Q: What does r²SCAN+U give for Mn15WO32 (Fmmm, orthorhombic)?
A: The volume of the conventional unit cell (192 atoms) is 1828 Å³ and the volume per atom is 9.520 Å³.